First-principles data

1. Ga2NiV4Ti in P-4m2: DFT (r2SCAN) net moment 0.00 μB/formula unit
2. AuEu in Cmcm: EV93 net moment 7.39 μB/formula unit